compound & symmetry & theory & result \\
\hline
CrMoO$_4$ & I4$_1$md & r2SCAN+U and HSE06 & largest longitudinal e 1.93 C/m²; largest longitudinal d 6.0 pC/N; largest shear d 5.5 pC/N; size of hydrostatic d 2.9 pC/N; largest longitudinal g 37.1 mV m/N; largest thickness coupling k2 5.7 % \\
AgC$_{12}$N$_2$H$_8$Cl & C2 & r2SCAN+rVV10 and r2SCAN & largest longitudinal e 0.21 C/m²; largest longitudinal d 11.3 pC/N; size of hydrostatic d 4.9 pC/N; largest longitudinal g 299 mV m/N; largest thickness coupling k2 3.7 %; largest clamped film e31f 0.10 C/m² \\
β-sodium lithium sulfate & - & r2SCAN meta-GGA & largest longitudinal e 0.11 C/m²; largest longitudinal d 2.1 pC/N; largest shear d 4.3 pC/N; size of hydrostatic d 1.1 pC/N; largest longitudinal g 40.3 mV m/N; largest thickness coupling k2 0.2 % \\
minyulite (KAl$_2$(PO$_4$)$_2$(OH)·4H$_2$O) & - & r2SCAN+rVV10 and r2SCAN & largest longitudinal e 0.90 C/m²; largest longitudinal d 10.8 pC/N; largest shear d 23.9 pC/N; size of hydrostatic d 7.9 pC/N; largest longitudinal g 175 mV m/N; largest thickness coupling k2 13.2 % \\
YBi3Cr4O12 & Pm & r2SCAN+U and HSE06 & largest longitudinal e 0.87 C/m²; largest longitudinal d 4.1 pC/N; largest shear d 9.9 pC/N; size of hydrostatic d 1.2 pC/N; largest longitudinal g 9.6 mV m/N; largest thickness coupling k2 0.5 % \\
PtSeS & P3m1 & r2SCAN+rVV10 and r2SCAN & largest longitudinal e 0.48 C/m²; largest longitudinal d 24.4 pC/N; largest shear d 20.2 pC/N; size of hydrostatic d 19.8 pC/N; largest longitudinal g 184 mV m/N; largest thickness coupling k2 6.9 % \\
BiScO3 & R3c & r2SCAN meta-GGA & largest longitudinal e 4.92 C/m²; largest longitudinal d 74.9 pC/N; largest shear d 139 pC/N; size of hydrostatic d 38.6 pC/N; largest longitudinal g 112 mV m/N; largest thickness coupling k2 41.8 % \\
Ca$_4$Mg$_3$H$_{14}$ & P$\bar{6}$2m & r2SCAN meta-GGA & largest longitudinal e 0.58 C/m²; largest longitudinal d 8.5 pC/N; largest shear d 16.9 pC/N; size of hydrostatic d 0.0 pC/N; largest longitudinal g 62.5 mV m/N; largest thickness coupling k2 2.8 % \\
Ag2CdSiSe3S & Cm & r2SCAN+rVV10 and r2SCAN & largest longitudinal e 0.31 C/m²; largest longitudinal d 9.4 pC/N; largest shear d 17.9 pC/N; size of hydrostatic d 0.7 pC/N; largest longitudinal g 101 mV m/N; largest thickness coupling k2 1.4 % \\
Ca2 Co1 O6 W1 & R3 & r2SCAN+U and HSE06 & largest longitudinal e 4.63 C/m²; largest longitudinal d 40.0 pC/N; largest shear d 35.8 pC/N; size of hydrostatic d 24.7 pC/N; largest longitudinal g 74.1 mV m/N; largest thickness coupling k2 28.4 % \\
MgHgSn$_2$P$_4$ & I$\bar{4}$ & r2SCAN+rVV10 and r2SCAN & largest longitudinal e 0.15 C/m²; largest longitudinal d 1.8 pC/N; largest shear d 3.5 pC/N; size of hydrostatic d 0.0 pC/N; largest longitudinal g 14.6 mV m/N; largest thickness coupling k2 0.1 % \\
Ag$_3$TiF$_7$ & R3m & r2SCAN meta-GGA & largest longitudinal e 0.26 C/m²; largest longitudinal d 7.3 pC/N; largest shear d 14.3 pC/N; size of hydrostatic d 0.7 pC/N; largest longitudinal g 79.8 mV m/N; largest thickness coupling k2 0.8 % \\